Calculations on Bi2AsS (R-3m) with derived from the RPA on the volume (on r2SCAN's orbitals) yield a ρ_RPA of 8.50 g cm⁻³.